Computed values

EAM (force field) predicts that CoNi2Cu in R-3m has a volume of the conventional unit cell (hexagonal axes, Z = 3) of 134.1 Å³. HSE06+D3 predicts that COTe in R3m has a volume of the conventional unit cell (hexagonal axes) of 272.0 Å³, a number of formula units Z of 3 and a volume per atom of 30.22 Å³.